Computed values

r²SCAN gives orthorhombic LaFe2C2 in Fddd a band centre from the Fermi level (filled shells, C 2p) of -4.36 eV.
r²SCAN gives NiIr2 in Immm a plasma energy (a) of 6.9 eV, a plasma energy (b) of 6.4 eV and a plasma energy (c) of 5.7 eV.
GGA-PBEsol gives cubic Na3VTe4 in P-43m (remark: without LO-TO splitting) a highest zone-center phonon frequency of 308 cm-1.
r²SCAN predicts that monoclinic Mg2O(SO4) in C2/m has a hole mass (at 2° from a) of 2.4 m_e, a hole mass (along b) of 12 m_e and a hole mass (at 2° from the normal to the ab plane) of 44 m_e.
LDA predicts that rhombohedral RaSrO2 in R-3m has a calculated band gap of 2.36 eV.
GGA-PBEsol predicts that MnSiO3 in R-3 (-0.8% biaxial strain in the (0001) plane) has a lowest optical phonon at the zone centre (negative if imaginary) of 173.2 cm⁻¹.
HISS+SOC gives HfZr5Se6 in P-62m a calculated band gap of 0.00 eV.
HSE06 + spin-orbit coupling gives conduction-band electrons in chalcopyrite Ga0.5Al0.5P a highest power factor over relaxation time (300 K) of 10 ×10¹⁰ W/(m K² s), a highest power factor over relaxation time (600 K) of 29 ×10¹⁰ W/(m K² s) and a highest power factor over relaxation time (900 K) of 59 ×10¹⁰ W/(m K² s).
r2SCAN+rVV10 predicts that triclinic CsPb2HgBr8 in P-1 has a spin polarisation of current of -2 %.
HSE06 predicts that monoclinic W9S17 in C2/m has a calculated band gap of 1.19 eV.
RPA@r2SCAN predicts that orthorhombic MgMoMn2B4 in Pmmm has a formation energy of -0.31 eV/atom.
r²SCAN gives rhombohedral Ba4Y2Ti4O15 in R3 a density of 5.77 g/cm³ and a cohesive energy of 6.57 eV/atom.
HSE06 predicts that monoclinic Ba2N2H in C2/c has a density of states within about 0.2 eV of the Fermi level of 0.141 states/eV per atom, a shear modulus (Hill average) of 18.80 GPa, a Young's modulus (Hill average) of 47.15 GPa, a Poisson's ratio (Hill average) of 0.254, a longitudinal speed of sound in a polycrystal of 3.430 km/s and a transverse speed of sound in a polycrystal of 1.969 km/s.
r²SCAN predicts that cubic BaSc2O4 in Fd-3m has an elastic constant (C11) of 152 GPa, an elastic constant (C12) of 120 GPa and an elastic constant (C44) of 52.8 GPa.
r²SCAN gives the Mössbauer signal from 189Os nuclei in tetragonal Rb4OsO4 in I4/m an isomer shift against a source of ¹⁸⁹Ir (Os) of -1.83 mm/s.
GGA-PBEsol gives a substitutional nickel impurity at the copper site (Ni_Cu) in orthorhombic CsNpCuS3 in Cmcm (1 in 6) (remark: doubtful) a substitution energy of -0.13 eV.
r2SCAN+rVV10 gives glassy Si0.467N0.533:H (25 at.% H, mass density 2.062 g cm⁻³) (remark: a learned potential made the glass; this method failed its lab check; its conductivities tend to be low) a Allen-Feldman thermal conductivity (100 K) of 0.294 W/(m K), a Allen-Feldman thermal conductivity (150 K) of 0.444 W/(m K), a Allen-Feldman thermal conductivity (200 K) of 0.559 W/(m K), a Allen-Feldman thermal conductivity (250 K) of 0.647 W/(m K), a Allen-Feldman thermal conductivity (400 K) of 0.810 W/(m K) and a Allen-Feldman thermal conductivity (500 K) of 0.869 W/(m K).
r2SCAN+rVV10 gives monoclinic Ag2ZnSnS4 in Pm a formation energy of -0.42 eV/atom.
r2SCAN+rVV10 gives Mg2In2Se5 in P-3m1 a shear modulus of 17.6 GPa, a Young's modulus of 45.6 GPa, a Poisson ratio of 0.30, a density of 4.86 g/cm³, a hydrostatic bulk modulus of 36.4 GPa and a universal anisotropy index of 1.1.
r2SCANh gives SrMg40Zn7N32 in Imm2 a volume of 12.3 Å³/atom.
r²SCAN gives monoclinic SrB2S4 in P21/c a lattice thermal conductivity along a at 300 K by the Boltzmann equation in r2SCAN of 1.79 W/(m K), a lattice thermal conductivity along b at 300 K by the Boltzmann equation in r2SCAN of 2.04 W/(m K), a lattice thermal conductivity along c at 300 K by the Boltzmann equation in r2SCAN of 2.85 W/(m K), a free path beyond which half of the heat is carried at 300 K by the Boltzmann equation in r2SCAN of 17.5 nm, a mean lattice thermal conductivity with one isotope of each element at 300 K by the Boltzmann equation in r2SCAN of 2.16 W/(m K) and a share of the heat-carrying phonons' scattering that is by four-phonon collisions at 300 K by the Boltzmann equation in r2SCAN of 8.3 %.
r²SCAN predicts that orthorhombic La3Pd4Ge4 in Immm has an interband ε2 (3 eV) of 9.5 and an interband ε2 (5 eV) of 8.0.
r²SCAN predicts that tetragonal Ti2Ni9Si in P4/mmm has a mean Bader basin volume (Ti) of 8.8 Å³, a mean Bader basin volume (Ni) of 11.6 Å³ and a mean Bader basin volume (Si) of 11.0 Å³.
LDA gives B19 VPt a formation energy of -0.57 eV/atom.